Sr4P2O (Cmce) by r2SCAN+rVV10 → vibrational entropy (50 K) 35.7 J/(mol K), vibrational entropy (100 K) 97.3 J/(mol K), vibrational entropy (200 K) 191.1 J/(mol K), vibrational entropy (298 K) 254.1 J/(mol K), vibrational entropy (600 K) 371.7 J/(mol K), vibrational entropy (1000 K) 459.9 J/(mol K)
B1 zirconium mononitride, spin-orbit: if heavy by r2SCAN with the coupling to phonons → Sommerfeld coefficient γ in r2SCAN, with any correction for spin-orbit coupling 2.82 mJ/(mol K²); vs expt.: Sommerfeld coefficient 2.66 mJ/(mol K²) (nearly stoichiometric composition)
K2Au3 (Immm, No. 71) by r2SCAN, harmonic → vibrational entropy at 298 K by r2SCAN 243.5 J/(mol K), highest phonon at Γ without the LO shift by r2SCAN 153 cm⁻¹, most imaginary phonon (negative, or 0 if there is none) by r2SCAN 0 cm⁻¹, lowest optical phonon at Γ (negative if imaginary) by r2SCAN 53 cm⁻¹, mean phonon frequency by r2SCAN 90 cm⁻¹, zero-point energy by r2SCAN 16.7 meV per atom
Y2RhGa (P21/m, No. 11) by r²SCAN → energy above hull 43 meV/atom, cohesive energy 4.91 eV/atom, states at Fermi level 0.87 per eV per atom, unenhanced Sommerfeld coefficient 8.16 mJ/(mol K²), density 6.46 g/cm³
niobium(II) sulfide (NbS) (P-6m2, No. 187) by PBEsol+DMFT → electronic heat capacity coefficient γ 3.676 mJ/(mol K²)
Sc2HfN3 (I4/mmm, No. 139) by r2SCAN, quasi-harmonic to first order, at constant pressure, with the electrons' part, if any → heat capacity at constant pressure at 300 K by r2SCAN 116.4 J/(mol K)
CoAl (P3m1), (11-20) surface, 4.0 Å film by PBEsol+DMFT → electronic heat capacity coefficient γ 34.56 mJ/(mol K²)
NiAs-type scandium monotelluride (ScTe) (P63/mmc, No. 194) by r2SCAN+rVV10 → isochoric heat capacity (50 K) 17.0 J/(mol K), isochoric heat capacity (100 K) 34.6 J/(mol K), isochoric heat capacity (200 K) 45.0 J/(mol K), isochoric heat capacity (298 K) 47.6 J/(mol K), isochoric heat capacity (600 K) 49.4 J/(mol K), isochoric heat capacity (1000 K) 49.6 J/(mol K)
chromium mononitride (CrN) (P-6m2, No. 187) by PBEsol → entropy at 298.15 K 23.82 J/(mol K); vs expt.: CrN (Fm-3m): standard entropy 37.4 J/(mol K) (298 K)
CoNi2Cu2 (I4mm, No. 107) by PBEsol+DMFT → electronic heat capacity coefficient γ 74.10 mJ/(mol K²)
TaPdTe5 (Cmcm, No. 63) by r2SCAN+rVV10 → energy above hull 0.0 meV/atom, cohesive energy 3.98 eV/atom, states at Fermi level 0.24 per eV per atom, unenhanced Sommerfeld coefficient 3.99 mJ/(mol K²), density 7.81 g/cm³, formation energy with spin-orbit coupling -0.359 eV/atom
Hf2Pt3Ag (P4mm, No. 99) by r²SCAN → energy above hull 44 meV/atom, cohesive energy 6.39 eV/atom, states at Fermi level 0.28 per eV per atom, unenhanced Sommerfeld coefficient 3.96 mJ/(mol K²), density 16.67 g/cm³, formation energy with spin-orbit coupling -0.930 eV/atom